First-principles data

Q: What does r2SCAN+rVV10 give for amorphous (ZnO)$_{0.542}$(In$_{2}$O$_{3}$)$_{0.205}$(SnO$_{2}$)$_{0.253}$ (remark: a learned potential made the glass)?
A: The material density is 6.40 g/cm³.

Task: estimate the r2SCAN+rVV10 result for Ag$_{3}$Br$_{2}$Cl$_{6}$Re (C2/m).
Answer: Ag 4d contribution to N(E$_{F}$) in states per eV per Ag atom 0.31, Re 5d contribution to N(E$_{F}$) in states per eV per Re atom 0.78, Br 4p contribution to N(E$_{F}$) in states per eV per Br atom 0.46 and Cl 3p contribution to N(E$_{F}$) in states per eV per Cl atom 0.19

Q: What does r2SCAN with spin–orbit coupling give for MoNTa (P4/nmm) (remark: The undoped crystal's own electrons and holes change the coefficient by 10 μV/K or more up to 10²¹ per cm³ at 300 K, up to 10²¹ at 600 K and up to 10²¹ at 900 K, and the second set's often at heavier doping and lower temperature too. Those values hang on the overlap, and on giving electrons and holes the same relaxation time. r2SCAN can close a real gap. HSE06 gives these bands no gap)?
A: The n$_{i}$ at 300 K is 5.4e+21 cm⁻³, the n$_{i}$ at 600 K is 5.5e+21 cm⁻³ and the n$_{i}$ at 900 K is 5.5e+21 cm⁻³.

Task: estimate the r²SCAN result for CoCuS$_{4}$Si (Imma).
Answer: modulus of rigidity (G) 70.5 GPa, E-modulus 176 GPa, Poisson's coefficient ν 0.25, D$_{calc}$ 4.25 g/cm³, B 116 GPa and A$_{U}$ 0.29

Q: What does r²SCAN give for Ga$_{4}$Mg$_{5}$ (C2/m)?
A: The CIELAB lightness is 86, the a* value is -3, the color parameter b* is -5 and the chroma in the CIE L*a*b* colour space is 6.

Task: estimate the HSE06 result for C$_{2}$H$_{6}$N$_{2}$O$_{2}$ (P2$_{1}$/c).
Answer: calculated smallest valence-to-conduction band separation at the same k-point 6.48 eV and calculated E$_{g}$ (with SOC) 6.48 eV

Q: What does SG4 give for neutral interstitial O in InMg$_{8}$ (I4/mmm) (27 atoms per supercell)?
A: The near-Fermi-level density of states (DOS, window half-width ≈ 0.4 eV) is 0.410 states/eV per atom.

Task: estimate the r²SCAN result for YScO3 (R-3).
Answer: electron Fröhlich parameter α$_{e}$ 3.10, E$_{b}$ (electron polaron) 255 meV and average LO phonon energy 79 meV